According to r²SCAN, monoclinic Ag3Cr2TiSe6 (C2/m) has an atomic volume of 23 A^3/atom.
At the PBEsol level, tetragonal FrK2NbO4 (I-42m) shows an elastic constant C13 of 25.02 GPa, an elastic constant C33 of 33.07 GPa, an elastic constant C44 of 10.39 GPa, a Poisson's ratio (Voigt–Reuss–Hill average) of 0.355, a longitudinal sound speed in the polycrystalline material of 3.228 km/s and a speed of sound (shear waves, polycrystal) of 1.532 km/s.
According to r²SCAN+rVV10, triclinic AgS3Br (P-1) has a hole density-of-states effective mass of 2.7 m₀, an effective DOS Nv (T = 300 K) of 1.1e+20 per cm³ and a valence-band separation Ev1 − Ev2 of 0.07 eV.
At the r²SCAN level, TaV4W (F-43m) shows a density of states at the Fermi level of 0.24 per eV per atom.